Simulation summary

| crystal | space group | functional | result |
|---|---|---|---|
| intermetallic FeZn | P4/mmm | r²SCAN | unit cell volume 25.04 Å³; number of atoms in the cell 2 |
| Sc2SbSe | P4/mmm | mBEEF | unit-cell volume 92.31 Å³; number of formula units Z 1 |